DFT results

SrCaSn in Pnma, #62 by r2SCAN meta-GGA => computed lowest direct bandgap including spin-orbit interaction 0.56 eV
SnV<sub>4</sub>O<sub>12</sub> in C2, #5 by r2SCAN meta-GGA => computed lowest direct bandgap including spin-orbit interaction 3.14 eV
KLiInI<sub>3</sub> in P2<sub>1</sub>/m, #11 by r²SCAN+rVV10 => computed lowest direct bandgap including spin-orbit interaction 2.96 eV